Computed values

formula	symmetry	case	functional	result
Na2GeS3	No. 14	-	HSE	lattice thermal conductivity in its best direction at 300 K by the Boltzmann equation in HSE06 1.02 W/(m K)
PoTe3O12	No. 148	temperature: 300	HSE	lattice thermal conductivity in its best direction at 300 K by the Boltzmann equation in HSE06 44.05 W/(m K); mean lattice thermal conductivity with one isotope of each element at 300 K by the Boltzmann equation in HSE06 36.26 W/(m K); share of the heat-carrying phonons' scattering that is by four-phonon collisions at 300 K by the Boltzmann equation in HSE06 2.0 %; free path beyond which half of the heat is carried at 300 K by the Boltzmann equation in HSE06 116.7 nm; lattice thermal conductivity along a at 300 K by the Boltzmann equation in HSE06 31.62 W/(m K); lattice thermal conductivity along b at 300 K by the Boltzmann equation in HSE06 31.62 W/(m K)
MgHg2ZnSe4	No. 82	temperature: 300	HSE	lattice thermal conductivity in its best direction at 300 K by the Boltzmann equation in HSE06 1.36 W/(m K); mean lattice thermal conductivity with one isotope of each element at 300 K by the Boltzmann equation in HSE06 1.33 W/(m K); share of the heat-carrying phonons' scattering that is by four-phonon collisions at 300 K by the Boltzmann equation in HSE06 30.0 %; free path beyond which half of the heat is carried at 300 K by the Boltzmann equation in HSE06 82.4 nm; lattice thermal conductivity along a at 300 K by the Boltzmann equation in HSE06 1.29 W/(m K); lattice thermal conductivity along b at 300 K by the Boltzmann equation in HSE06 1.29 W/(m K)
SrLaBiTe	P4/mmm	temperature: 300	HSE	lattice thermal conductivity in its best direction at 300 K by the Boltzmann equation in HSE06 8.44 W/(m K); mean lattice thermal conductivity with one isotope of each element at 300 K by the Boltzmann equation in HSE06 8.23 W/(m K); share of the heat-carrying phonons' scattering that is by four-phonon collisions at 300 K by the Boltzmann equation in HSE06 14.1 %; free path beyond which half of the heat is carried at 300 K by the Boltzmann equation in HSE06 33.3 nm; lattice thermal conductivity along a at 300 K by the Boltzmann equation in HSE06 8.44 W/(m K); lattice thermal conductivity along b at 300 K by the Boltzmann equation in HSE06 8.44 W/(m K)
B3 beryllium telluride	-	temperature: 300	HSE	lattice thermal conductivity in its best direction at 300 K by the Boltzmann equation in HSE06 87.10 W/(m K); mean lattice thermal conductivity with one isotope of each element at 300 K by the Boltzmann equation in HSE06 189.05 W/(m K); share of the heat-carrying phonons' scattering that is by four-phonon collisions at 300 K by the Boltzmann equation in HSE06 10.4 %; free path beyond which half of the heat is carried at 300 K by the Boltzmann equation in HSE06 185.9 nm; lattice thermal conductivity along a at 300 K by the Boltzmann equation in HSE06 87.10 W/(m K); lattice thermal conductivity along b at 300 K by the Boltzmann equation in HSE06 87.10 W/(m K)
Zn2GeSiP4	I-4	-	HSE	lattice thermal conductivity in its best direction at 300 K by the Boltzmann equation in HSE06 30.08 W/(m K)